Calculations on BaVO2(SeO3)F (space group Pbca) with r2SCAN meta-GGA yield a quadrupole coupling size (V) of 8.59 MHz, a highest NQR line (V) of 1.76 MHz, a field gradient Vzz (Se) of -37.6 ×10²¹ V/m², a field gradient's asymmetry (Se) of 0.33, a field gradient Vzz (F) of 5.45 ×10²¹ V/m² and a field gradient's asymmetry (F) of 0.19.

Calculations on p-type transport in CsBe2(BO3)F2 (space group R32) with HSE06 + spin-orbit coupling yield a Seebeck coefficient at 900 K (doping 1e+18 per cm³) of 817 μV/K, a Seebeck coefficient at 900 K (doping 1e+19 per cm³) of 619 μV/K, a Seebeck coefficient at 900 K (doping 1e+20 per cm³) of 420 μV/K and a Seebeck coefficient at 900 K (doping 1e+21 per cm³) of 224 μV/K.

With r2SCAN meta-GGA, we obtain for SrMgNiH4 (space group P213) (remark: signs depend on the cell's orientation) a piezoelectric stress coefficient (e14) of -0.19 C/m².

Calculations on La3Pt2Au4 (space group C2/m) with r2SCAN meta-GGA yield a unscreened plasma energy of free electrons of 3.63 eV, a least unscreened plasma energy over polarisations of 3.09 eV, a lowest plasmon of 11.44 eV, a sunlight absorbed by an opaque piece of 46 %, a daylight through a 10 nm film of 40 % and a width of hyperbolic range of 0.00 eV.